Simulation summary

Within r2SCAN meta-GGA, Pd$_3$InSi$_4$ (palladium indium silicide) [C2/m, no. 12] is found to have a unit-cell volume (64 atoms) of 1112 Å³ and a volume per atom of 17.38 Å³.

FeRhSb (iron rhodium antimonide) [F-43m, no. 216] was studied in r2SCAN meta-GGA, where its unit-cell volume (12 atoms) equals 220.8 Å³ and its volume per atom equals 18.40 Å³.

Within DFT (PBE), SnC4 [R3m] is found to have a unit-cell volume (hexagonal axes) of 284.3 Å³, a number of atoms in the cell of 30 and a volume per atom of 9.478 Å³.

SmNi4Si [Cmmm] was studied in r2SCAN meta-GGA, where its unit-cell volume equals 162.8 Å³, its number of formula units Z equals 2 and its volume per atom equals 13.57 Å³.

PtMoS$_2$Se$_2$ [P-6m2, no. 187] was studied in rVV10, where its unit-cell volume equals 124.1 Å³, its number of atoms in the cell equals 6 and its volume per atom equals 20.69 Å³.

BiAl₂SbTe₄ [P2/m] was studied in r2SCAN meta-GGA, where its unit-cell volume (8 atoms) equals 225.7 Å³.

Within DFT (PBEsol), germanium dioxide [C2, no. 5] is found to have a unit-cell volume (24 atoms) of 471.8 Å³.

Within DFT (PBEsol), zirconium silicate [F-43m, no. 216] is found to have a unit-cell volume of 560.2 Å³ and a number of atoms in the cell of 24.

InAlBSb3 [Cm] was studied in PET-OMAD-S (machine-learned potential), where its unit-cell volume (Z = 2) equals 315.8 Å³.

Rh$_2$Si (rhodium silicide) [Pnma, no. 62] was studied in PBE+D3, where its unit-cell volume equals 155.8 Å³ and its number of formula units Z equals 4.

Within DFT-LDA, C$_{20}$H$_8$F$_2$Mn$_2$O$_8$S$_2$ [P-1, no. 2] is found to have a unit-cell volume (42 atoms) of 493.2 Å³.

Within DFT (PBEsol), Al$_2$AsSb [P3m1, no. 156] is found to have a unit-cell volume of 207.2 Å³ and a number of formula units Z of 2.

the V-Fe-Ga compound V$_4$Fe$_5$Ga [P4/mmm, no. 123] was studied in r2SCAN meta-GGA (remark: doubtful), where its unit-cell volume (10 atoms) equals 126.1 Å³.

Within r2SCAN+U, CaMg$_{14}$CrO$_{16}$ (calcium magnesium chromium oxide) [Pmmm, no. 47] is found to have a unit-cell volume (32 atoms) of 311.0 Å³.

molybdenum trichloride [Pm-3m, no. 221] was studied in DFT-LDA, where its unit-cell volume (4 atoms) equals 102.7 Å³.

Within r2SCAN+rVV10, Ac$_5$KTe$_6$S$_6$ [Pmm2, no. 25] is found to have a unit-cell volume of 527.9 Å³ and a number of atoms in the cell of 18.

NiAs-type ScTe [P63/mmc] was studied in r2SCAN+SOC, where its unit-cell volume equals 102.6 Å³, its number of formula units Z equals 2 and its volume per atom equals 25.65 Å³.

Within PBE+D3(BJ), Al$_3$B$_3$N$_4$P$_2$ [Amm2, no. 38] is found to have a unit-cell volume of 311.1 Å³, a number of atoms in the cell of 24 and a volume per atom of 12.96 Å³.

the Ni-Nb-Al compound Ni$_2$NbAl [Fm-3m, no. 225] was studied in r2SCAN meta-GGA, where its unit-cell volume (16 atoms) equals 210.4 Å³.

Within r2SCAN meta-GGA, KCrTe$_2$ (potassium chromium telluride) [R3m, no. 160] is found to have a unit-cell volume (hexagonal axes) of 356.9 Å³ and a number of formula units Z of 3.

Within PET-OMat-S (machine-learned potential), the Ti-Cu compound Ti$_3$Cu$_4$ [I4/mmm, no. 139] is found to have a unit-cell volume (14 atoms) of 195.5 Å³.

Within HSE06 hybrid DFT, dizirconium carbide [P-3m1, no. 164] is found to have a unit-cell volume of 51.93 Å³ and a number of formula units Z of 1.

CaMgSi$_3$ (calcium magnesium silicide) [Pmn2$_1$, no. 31] was studied in PET-MAD-S 1.6 (machine-learned potential), where its unit-cell volume equals 226.5 Å³, its number of atoms in the cell equals 10 and its volume per atom equals 22.65 Å³.

Within HSE06 hybrid DFT, the Nb-Pd-Zn compound NbPd$_6$Zn [P4/mmm, no. 123] is found to have a unit-cell volume of 119.4 Å³ and a number of atoms in the cell of 8.